Computed values

tricesium arsenide (space group P63cm) was studied in r²SCAN+rVV10, where its K/μ equals 2.03, its longitudinal sound velocity v_L equals 2.08 km/s, its shear sound velocity equals 1.13 km/s, its mean sound velocity v_m equals 1.26 km/s, its Debye temperature equals 105 K and its minimum phonon thermal conductivity equals 0.19 W/m-K.
C28H26Mn2N4O10 (space group P-1) was studied in r²SCAN+rVV10, where its band gap pressure coefficient equals -163 meV/GPa, its computed volume deformation potential of the band gap a_V equals 2.99 eV, its computed dE_g^dir/d ln V equals 2.56 eV, its logarithmic volume derivative of the magnetic moment equals -0.03 and its hydrostatic bulk modulus equals 18.3 GPa.
Within DFT (r2SCAN), Eu2SnO4 (space group Pbam) is found to have a computed SOC-corrected band gap of 0.00 eV.
Hole-type charge carriers in VLiRb2O4 (space group Cmc21) was studied in r²SCAN + SOC (remark: The holes are so heavy that they may hop rather than move in bands, which the calculation assumes), where its 300 K Seebeck coefficient when doped to 1e+18 carriers per cubic centimeter equals 739 μV/K, its 300 K Seebeck coefficient when doped to 1e+19 carriers per cubic centimeter equals 541 μV/K, its 300 K Seebeck coefficient when doped to 1e+20 carriers per cubic centimeter equals 345 μV/K and its 300 K Seebeck coefficient when doped to 1e+21 carriers per cubic centimeter equals 159 μV/K.